r2SCAN run on Fe3B (P42/n) finished: E above hull = 18 meV atom⁻¹, E_coh = 5.21 eV/atom, N(EF) = 0.41 per eV per atom, Sommerfeld parameter γ from the bare DOS at EF = 3.92 mJ/(mol K²), ρ = 7.50 g/cc; vs experimental value: Fe3B (phase not stated): density = 7.383 g/cm³ (X-ray)
r2SCAN run on InRh5S8 (F-43m) finished: E above hull = 57 meV atom⁻¹, E_coh = 4.39 eV/atom, N(EF) = 0.11 per eV per atom, Sommerfeld parameter γ from the bare DOS at EF = 3.6 mJ/(mol K²), ρ = 5.80 g/cc
r2SCAN run on PrNiGe3 (Cmmm) finished: E above hull = 7 meV atom⁻¹, N(EF) = 0.27 per eV per atom, Sommerfeld parameter γ from the bare DOS at EF = 3.15 mJ/(mol K²), ρ = 7.33 g/cc
r²SCAN, harmonic run on Ba3Al3N5 (P-1) finished: first phonon band gap edge ratio from r2SCAN (upper/lower, 1 when there is no gap) = 1, r2SCAN ZPE = 64.8 meV atom⁻¹, DFT (r2SCAN) vibrational entropy at T = 298 K = 236 J/(mol K)
r2SCAN run on Hf2Pt2InBi (I-42d) finished: vibrational contribution to the entropy at 50 K = 29.4 J/(mol K), vibrational contribution to the entropy at 100 K = 91.2 J/(mol K), vibrational contribution to the entropy at 200 K = 180.6 J/(mol K), vibrational contribution to the entropy at 298 K = 237.6 J/(mol K), vibrational contribution to the entropy at 600 K = 340.2 J/(mol K), vibrational contribution to the entropy at 1000 K = 416.4 J/(mol K)
r2SCAN run on La2NSeF (C2/m) finished: molar heat capacity at constant volume at 50 K = 34.5 J/(mol K), molar heat capacity at constant volume at 100 K = 69.5 J/(mol K), molar heat capacity at constant volume at 200 K = 101.0 J/(mol K), molar heat capacity at constant volume at 298 K = 112.0 J/(mol K), molar heat capacity at constant volume at 600 K = 121.0 J/(mol K), molar heat capacity at constant volume at 1000 K = 123.5 J/(mol K)
r2SCAN run on Ni3AuAl2 (P4/mmm) finished: E above hull = 45 meV atom⁻¹, E_coh = 4.53 eV/atom, N(EF) = 0.48 per eV per atom, Sommerfeld parameter γ from the bare DOS at EF = 6.78 mJ/(mol K²), ρ = 9.50 g/cc, formation enthalpy with spin-orbit coupling = -0.445 eV/atom
PBEsol+DMFT run on V2MoSe2Te4 (P3m1) finished: γ = 41.067 mJ/(mol K²)
r2SCAN run on ErWC2 (Pnma) (remark: 4f levels left out) finished: E above hull = 0.0 meV atom⁻¹, N(EF) = 0.28 per eV per atom, Sommerfeld parameter γ from the bare DOS at EF = 2.64 mJ/(mol K²), ρ = 12.25 g/cc, formation enthalpy with spin-orbit coupling = -0.419 eV/atom
r²SCAN+U run on Ni2FeO4 (Fd-3m) finished: E above hull = 14 meV atom⁻¹, N(EF) = 0.37 per eV per atom, Sommerfeld parameter γ from the bare DOS at EF = 6.16 mJ/(mol K²), ρ = 5.60 g/cc
r2SCAN run on Li4PaNp3S8 (R-3m) finished: E above hull = 42 meV atom⁻¹, E_coh = 4.93 eV/atom, N(EF) = 0.22 per eV per atom, Sommerfeld parameter γ from the bare DOS at EF = 8.3 mJ/(mol K²), ρ = 5.99 g/cc, formation enthalpy with spin-orbit coupling = -1.811 eV/atom
PBEsol+DMFT run on BaPt2Ni (R-3m) finished: γ = 9.156 mJ/(mol K²)
PBEsol+DMFT run on Ca2CoPt3 (R-3m) (remark: not the ground state) finished: γ = 13.638 mJ/(mol K²)
r2SCAN run on K2B6H6 (Fm-3m) finished: vibrational contribution to the entropy at 50 K = 22 J/(mol K), vibrational contribution to the entropy at 100 K = 67 J/(mol K), vibrational contribution to the entropy at 200 K = 136 J/(mol K), vibrational contribution to the entropy at 298 K = 192 J/(mol K), vibrational contribution to the entropy at 600 K = 337 J/(mol K), vibrational contribution to the entropy at 1000 K = 477 J/(mol K)
first-order quasi-harmonic phonons in HSE06 (with r²SCAN's k-mesh correction) run on Si3PON5 (Pc) finished: KR (300 K, HSE06) = 145.2 GPa, linear expansion coefficient α averaged over 300–1000 K with the HSE06 hybrid functional = 2.0 ppm/°C, αL (directional avg., 300 K, HSE06) = 0.6 ppm/°C, thermodynamic Grüneisen parameter at 300 K calculated with the HSE06 hybrid functional = 0.13, HSE06 isobaric heat capacity at 300 K = 134 J/(mol K), thermal pressure coefficient γV at 300 K calculated with HSE06 = 0.26 MPa/K
r2SCAN run on α-Fe6Ga5 finished: vibrational contribution to the entropy at 50 K = 29 J/(mol K), vibrational contribution to the entropy at 100 K = 107 J/(mol K), vibrational contribution to the entropy at 200 K = 249 J/(mol K), vibrational contribution to the entropy at 298 K = 348 J/(mol K), vibrational contribution to the entropy at 600 K = 532 J/(mol K), vibrational contribution to the entropy at 1000 K = 671 J/(mol K)
r2SCAN run on glassy tungsten-copper (59 at.% W and 41 at.% Cu) (remark: a learned potential made the glass) finished: N(EF) = 0.58 per eV per atom, unrenormalised electronic heat capacity coefficient = 1.7 ×10⁻⁴ k_B/K per atom
r2SCAN run on Rh2Ga (I4/mmm) finished: E above hull = 78 meV atom⁻¹, E_coh = 4.98 eV/atom, N(EF) = 1.19 per eV per atom, Sommerfeld parameter γ from the bare DOS at EF = 8.46 mJ/(mol K²), ρ = 11.13 g/cc
r2SCAN run on Ag2HgSiS4 (Pmn21) finished: vibrational contribution to the entropy at 50 K = 66.4 J/(mol K), vibrational contribution to the entropy at 100 K = 130.4 J/(mol K), vibrational contribution to the entropy at 200 K = 227.2 J/(mol K), vibrational contribution to the entropy at 298 K = 296.0 J/(mol K), vibrational contribution to the entropy at 600 K = 427.2 J/(mol K), vibrational contribution to the entropy at 1000 K = 527.2 J/(mol K)
r²SCAN+U run on Co2Mn3O8 (Pmn2_1) finished: molar heat capacity at constant volume at 50 K = 18 J/(mol K), molar heat capacity at constant volume at 100 K = 70 J/(mol K), molar heat capacity at constant volume at 200 K = 170 J/(mol K), molar heat capacity at constant volume at 298 K = 231 J/(mol K), molar heat capacity at constant volume at 600 K = 295 J/(mol K), molar heat capacity at constant volume at 1000 K = 313 J/(mol K)
r2SCAN run on Ba4YCu3O9 (Pm-3n) finished: E above hull = 0.0 meV atom⁻¹, E_coh = 5.18 eV/atom, N(EF) = 0.09 per eV per atom, Sommerfeld parameter γ from the bare DOS at EF = 3.7 mJ/(mol K²), ρ = 6.15 g/cc
PBEsol+DMFT run on Hf2Mn3Ru (R-3m) finished: γ = 46.680 mJ/(mol K²)
r²SCAN+rVV10, harmonic run on TlAgI2 (I4/mcm) finished: maximum phonon frequency (r2SCAN) = 133 cm^-1, DFT (r2SCAN) vibrational entropy at T = 298 K = 235.2 J/(mol K), frequency of the most unstable phonon mode from r2SCAN (negative, or 0 if all modes are stable) = 0 cm^-1, 1D u_rms(Ag) at 0 K (r2SCAN) = 0.0591 Å, r2SCAN Ag-projected mean phonon frequency ⟨ω⟩ = 64 cm^-1, ⟨F⟩_Ag (r²SCAN) = 34 N/m
r2SCAN run on MnPS (Pmn21) finished: E above hull = 210 meV atom⁻¹, E_coh = 3.73 eV/atom, N(EF) = 0.33 per eV per atom, Sommerfeld parameter γ from the bare DOS at EF = 2.31 mJ/(mol K²), ρ = 3.75 g/cc
r2SCAN run on ZrTa5C5 (C2/m) finished: E above hull = 41 meV atom⁻¹, E_coh = 8.34 eV/atom, N(EF) = 0.29 per eV per atom, Sommerfeld parameter γ from the bare DOS at EF = 7.4 mJ/(mol K²), ρ = 13.03 g/cc, formation enthalpy with spin-orbit coupling = -0.741 eV/atom
r2SCAN run on PtAuZn2 (Pmmm) finished: E above hull = 19 meV atom⁻¹, E_coh = 3.42 eV/atom, N(EF) = 0.26 per eV per atom, Sommerfeld parameter γ from the bare DOS at EF = 2.44 mJ/(mol K²), ρ = 14.6 g/cc, formation enthalpy with spin-orbit coupling = -0.403 eV/atom
PBEsol+DMFT run on FeB2 (P63/mmc), (10-10) surface, 7.2 Å film finished: γ = 6.486 mJ/(mol K²)
r2SCAN run on CoNi7Si8 (P-1) finished: vibrational contribution to the entropy at 50 K = 13 J/(mol K), vibrational contribution to the entropy at 100 K = 74 J/(mol K), vibrational contribution to the entropy at 200 K = 229 J/(mol K), vibrational contribution to the entropy at 298 K = 357 J/(mol K), vibrational contribution to the entropy at 600 K = 614 J/(mol K), vibrational contribution to the entropy at 1000 K = 813 J/(mol K)
PBEsol+DMFT at 600 K with a fixed double counting run on V3Co3Ga2 (Pn-3m) finished: percentage of magnetic-ion-derived states at the poorer edge of the DMFT gap Eg, reported as 0 if Eg is zero or set by a wide band = 0.00 %, electronic heat capacity coefficient by DMFT = 46.88 mJ/(mol K²)
r2SCAN run on Ni2CuZn9 (P-1) finished: E above hull = 76 meV atom⁻¹, E_coh = 2.31 eV/atom, N(EF) = 0.24 per eV per atom, Sommerfeld parameter γ from the bare DOS at EF = 6.8 mJ/(mol K²), ρ = 8.26 g/cc
r2SCAN run on NiCu5Al6 (Cmmm) finished: E above hull = 47 meV atom⁻¹, E_coh = 4.09 eV/atom, N(EF) = 0.19 per eV per atom, Sommerfeld parameter γ from the bare DOS at EF = 5.3 mJ/(mol K²), ρ = 5.88 g/cc
PBEsol run on Cu2InAlSe4 (I-4) finished: lowest optical phonon frequency at Γ (imaginary shown as negative) = 55.95 cm^-1, linear CTE α_avg (300 K) = 6.852 ppm/°C, Grüneisen parameter at 300 K = 0.816, Cp at 300 K = 188.40 J/(mol K), S(298.15 K) = 291.28 J/(mol K)